At the LDA level, Ti3Mo2Ni in P4/mmm (on the lattice of Ti3Mo2Al) shows an electronic density of states near the Fermi level (within about 0.2 eV) of 1.067 states/eV per atom.